strontium selenogallate (space group #66) by r2SCAN → electron-phonon contribution to the band gap temperature coefficient at room temperature (fixed lattice) -0.52 meV/K, band gap ZPR at fixed lattice parameters -97 meV, fixed-lattice el-ph ΔEg(300 K) including ZPR -208 meV